DFT results

Compound; Symmetry; Method; Result
ZnCd3Se4; P-43m, no. 215; Stillinger-Weber (force field); "cell volume V 211.2 Å³; number of atoms in the cell 8"
InAlAsSb; Pmm2; DFT-PBEsol; "cell volume V (4 atoms) 114.0 Å³; volume per atom 28.50 Å³"
AlSi2TaO8; I-4m2, no. 119; DFT (LDA); cell volume V (24 atoms) 229.4 Å³
SnSiO4; Cmmm, no. 65; PBE+U; "cell volume V 122.5 Å³; number of formula units Z 2"
InAlP2; P-4m2; r²SCAN+rVV10; "cell volume V 90.98 Å³; number of formula units Z 1; volume per atom 22.74 Å³"
tetragonal PbTiO3; P4mm, no. 99; rVV10; cell volume V (Z = 1) 68.05 Å³
HfTi4N5; R-3m, no. 166; DFT-PBEsol; "cell volume V (hexagonal axes) 292.0 Å³; number of formula units Z 3"
Zn8SeTe7; P-42m, no. 111; N12; cell volume V (16 atoms) 439.2 Å³
MgHg5SeTe5; P3m1, no. 156; LAK; "cell volume V 432.7 Å³; number of atoms in the cell 12"
Zn3BiI3; Pm; HSE12s; cell volume V (7 atoms) 256.7 Å³
Ca5Mn4FeO10; C2/m, no. 12; r²SCAN+U; "cell volume V 487.2 Å³; number of atoms in the cell 40"
Ti5Mo4Ru; P4/mmm, no. 123; SOGGA; cell volume V (Z = 1) 149.2 Å³
RbZr5S8; C2/m, no. 12; DFT-r2SCAN; "cell volume V (28 atoms) 625.5 Å³; volume per atom 22.34 Å³"
CuPbSb; P213, no. 198; DFT-HSE06; "cell volume V 291.7 Å³; number of atoms in the cell 12"
Cr5Se8; C2/m; optB88-vdW; "cell volume V 514.8 Å³; number of atoms in the cell 26"
ZrSc2Pt3In3; Amm2; DFT-r2SCAN; "cell volume V 349.0 Å³; number of atoms in the cell 18; volume per atom 19.39 Å³"
ScInN2; P4/mmm, no. 123; DFT-PBEsol; "cell volume V 47.42 Å³; number of formula units Z 1; volume per atom 11.85 Å³"
B2 ScAu; -; BLYP; "cell volume V 41.26 Å³; number of atoms in the cell 2; volume per atom 20.63 Å³"
SrLa12Sn2TcO24; R3; DFT-r2SCAN; cell volume V (hexagonal axes, Z = 3) 2084 Å³
NaHgSbS4; I-4, no. 82; DFT-PBEsol; cell volume V (14 atoms) 403.6 Å³
GaSiGe2C3N; Pm; DFT-PBEsol; "cell volume V (Z = 1) 90.89 Å³; volume per atom 11.36 Å³"
K3SmSb2O6; P-3m1; DFT-r2SCAN; "cell volume V 231.4 Å³; number of atoms in the cell 12; volume per atom 19.28 Å³"
TiPtAg; P4/nmm, no. 129; DFT-r2SCAN; cell volume V (6 atoms) 97.72 Å³
Ag6Mo10O33; P-1, no. 2; DFT-r2SCAN; "cell volume V 652.2 Å³; number of formula units Z 1"
matlockite-type BaClF; -; r²SCAN+rVV10; cell volume V (6 atoms) 137.6 Å³
WNbMo2; P2/m, no. 10; DFT-r2SCAN; cell volume V (4 atoms) 64.82 Å³
Cd4HgO5; I4/m; DFT-HSE06; "cell volume V 265.6 Å³; number of formula units Z 2; volume per atom 13.28 Å³"
Li2PtS2; Cmc21, no. 36; DFT-r2SCAN; "cell volume V 330.5 Å³; number of formula units Z 4"
NbBO4; I41/amd, no. 141; DFT-r2SCAN; "cell volume V 213.1 Å³; number of formula units Z 4"
PbCd4Se5; C2/m; DFT-PBEsol; cell volume V (20 atoms) 466.9 Å³
SrHOCl; P3m1, no. 156; SevenNet-l3i5 (machine-learned potential); "cell volume V 77.09 Å³; number of atoms in the cell 4"
CdNi(CN)2; P31m, no. 157; DFT-r2SCAN; "cell volume V (18 atoms) 249.3 Å³; volume per atom 13.85 Å³"